DFT results

When PtGd (Pnma) is calculated with HSE06+D3, the Gd spin magnetic moment m$_{s}$ is 7.05 μ_B.